SrYAgS3 (C2/m) was studied in r2SCAN + spin-orbit coupling, where its undoped Seebeck coefficient (best conducting, 900 K) equals -52 μV/K, its undoped Seebeck coefficient (second, 600 K) equals -316 μV/K, its undoped Seebeck coefficient (second, 900 K) equals -255 μV/K, its undoped Seebeck coefficient (third, 600 K) equals -1059 μV/K and its undoped Seebeck coefficient (third, 900 K) equals -701 μV/K. SnGe3Te4 (Pmn21) was studied in r2SCAN + spin-orbit coupling (remark: The undoped crystal's own electrons and holes change the coefficient by 10 μV/K or more up to 10¹⁸ per cm³ at 600 K and up to 10¹⁹ at 900 K, and the second set's often at heavier doping and lower temperature too. Those values hang on the gap, and on giving electrons and holes the same relaxation time. r2SCAN usually makes a gap too narrow. HSE06 gives these bands a gap of 0.64 eV), where its undoped Seebeck coefficient (c, 300 K) equals 115 μV/K, its undoped Seebeck coefficient (c, 600 K) equals 101 μV/K and its undoped Seebeck coefficient (c, 900 K) equals 77 μV/K. Within HSE06, Cr_In in In2(CN2)3 (R-3c) (remark: further charges may be stable) is found to have a transition level above valence band (+1/0) of 0.16 eV and a transition level below conduction band (+1/0) of 3.21 eV. Within r2SCAN+U, cesium cerium bromide (Cs2CeBr5) (Pnma) is found to have a band centre from the valence band top (filled shells, Br 4p) of -1.98 eV. TaMnIrZn intermetallic (I-4m2) was studied in r2SCAN, where its mean Bader basin volume (Ta) equals 13.9 Å³, its mean Bader basin volume (Mn) equals 11.9 Å³, its mean Bader basin volume (Ir) equals 21.6 Å³ and its mean Bader basin volume (Zn) equals 12.0 Å³. Within SevenNet-0 (machine-learned potential), Y12TlSn3 (P4/mmm) (remark: without LO-TO splitting) is found to have a highest zone-center phonon of 127 cm-1. Zr(0001) on VB(111) (CrB structure) was studied in r2SCAN+rVV10, where its work of separation equals 4.49 J/m², its work of adhesion (at most twice the metal's surface energy) equals 3.90 J/m², its contact angle equals 0 degrees and its spacing equals 1.87 Å. Within r2SCAN's bands fitted to HSE06's (with spin-orbit coupling), Ag2GeS3 (Cmc21) is found to have a band gap of the bands used, in HSE06 with spin-orbit coupling of 1.76 eV. Within r2SCAN, for the best-conducting or the mean polarisation, Cu3Cr4Te8 (Imm2) (remark: above a zero of ε1 at 0.45 eV that is too damped to count) is found to have an energy of the lowest plasmon for the best-conducting or the mean polarisation of 16.74 eV. Within r2SCAN, Pt4AgAu4 (I4/mmm) is found to have a permittivity at 633 nm (ε1) of -11 and a permittivity at 633 nm (ε2) of 19. Within r2SCAN+U, CoMoO3(SeO3)·H2O (P-1) is found to have a highest phonon frequency of 3479 cm-1, a highest longitudinal phonon frequency at gamma of 3479 cm-1, a mean phonon frequency of 595 cm-1, a Debye temperature of the mean phonon frequency of 1142 K, a widest phonon gap of 1740 cm-1 and a zero point energy of 110.7 meV/atom. Within r2SCAN, chromium selenide (Cr2Se3) (R-3c) is found to have a field gradient Vzz (Cr) of 0.26 ×10²¹ V/m², a field gradient's asymmetry (Cr) of 0.00, a quadrupole coupling size (Cr) of 0.938 MHz, a highest NQR line (Cr) of 0.469 MHz, a field gradient Vzz (Se) of -9.10 ×10²¹ V/m² and a field gradient's asymmetry (Se) of 0.08. Within r2SCAN, ScZr2TiBi2 intermetallic (I4mm) is found to have a mean spins with what they induce (Ti) of 1.94 μB. Within r2SCAN, Na2Ti2As2O (I4/mmm) is found to have a mean phonon frequency of 209 cm-1, a Debye temperature of the mean phonon frequency of 401 K, a widest phonon gap of 73 cm-1, a zero point energy of 38.9 meV/atom and an isochoric specific heat at 298 K of 0.513 J/(g K). magnesium zinc carbide (MgZnC) (F-43m) (1/1 SL) was studied in SevenNet-l3i5 (machine-learned potential), where its volume equals 12.1 Å³/atom. Sr2Au3Ga intermetallic (Pmm2) was studied in HSE06, where its lowest optical phonon at the zone centre (negative if imaginary) equals 45.76 cm⁻¹.